DFT results

We ran PBEsol, with the gap widened to HSE06's on CsKCdPb (P21/m) (carriers: electrons) and found that its optical dielectric constant ε$_∞$ with the gap opened to match HSE06 is 12.3 and its static dielectric constant with the band gap corrected to the HSE06 value is 18.2.
We ran PET-OMat-S (machine-learned potential) on the silver copper antimonide AgCu$_2$Sb (P$\bar{6}$m2, hexagonal) and found that its enthalpy of formation is 0.17 eV per atom.